Within DFT (r2SCAN), orthorhombic ZnP₃ [Pmmn, #59] (600 K) (remark: metallic, and in good metals electrons carry most of the heat; the lattice part leaves out scattering by electrons, so may be too high) is found to have a lattice heat conductivity of 6.1 W/m·K, an isotopically pure κph of 6.2 W/m·K, a phonon thermal conductivity κph in grains of size 100 nm of 3.9 W/m·K, a lattice thermal diffusivity (D_lat) of 2.8 mm²/s, a ρc_v of 2.15 MJ/(m³ K) and a heat-capacity-weighted anharmonic linewidth-to-frequency ratio in percent of 2.9.
rhombohedral Ba₇Ti₂Ta₄O₂₁ [R3̄m, #166] was studied in DFT (r2SCAN), where its second-order elastic constant C11 equals 252 GPa, its second-order elastic constant C12 equals 86.4 GPa, its second-order elastic constant C13 equals 70.2 GPa, its second-order elastic constant C33 equals 210 GPa, its second-order elastic constant C44 equals 50.1 GPa and its second-order elastic constant C14 equals 25.4 GPa.
Within DFT (r2SCAN), tetragonal CaAu₁₂ [I4/mmm, #139] is found to have a ρ × λ (worst axis) of 18.4 ×10⁻¹⁶ Ω m².
triclinic V₃Mo(PO₄)₆ [P1, #1] was studied in r2SCAN+U, where its electron effective mass at 9° from the b axis equals 5.9 m_e, its effective electron mass at 7° to the [101̄] direction equals 9.2 m_e and its electron mass in a direction 25° away from the perpendicular to the b–c plane equals 24 m_e.
VAu6Zn [P4/mmm] was studied in DFT (PBEsol), where its net magnetization equals 0.00 μB/atom.
Within r2SCAN+U, Rb2BaU2O7 [I4/mmm] is found to have an electron effective mass m* of 4.30 m_e.
rutile molybdenum dioxide (applied [110]–[001] shear of +3.6%) was studied in hybrid DFT (HSE06), where its density of states within about 0.2 eV of the Fermi energy equals 0.075 states/eV per atom, its spin polarisation near the Fermi level equals 100 %, its maximum local spin moment equals 1.356 μ_B, its E_strain equals 4.821 meV/atom and its stress in shear equals 3.815 GPa.
tetragonal Sr₂Ag₃In₄Ga [P4̄m2, #115] was studied in DFT (r2SCAN), where its Sr 4d PDOS at EF (states/eV/Sr atom) equals 0.47, its Ag 4d PDOS at EF (states/eV/Ag atom) equals 0.060, its In 5s PDOS at EF (states/eV/In atom) equals 0.049, its In 5p PDOS at EF (states/eV/In atom) equals 0.53, its Ga 4s PDOS at EF (states/eV/Ga atom) equals 0.044 and its Ga 4p PDOS at EF (states/eV/Ga atom) equals 0.33.